First-principles data

When orthorhombic Ni2Se2BrCl in Pmm2 is calculated with r2SCAN+rVV10, the calculated density is 5.38 g/cm³, the decomposition energy ΔE_d (compound minus competing phases) is 109 meV/atom, the cohesive energy of the solid is 3.52 eV/atom and the DOS at the Fermi level is 0.35 per eV per atom.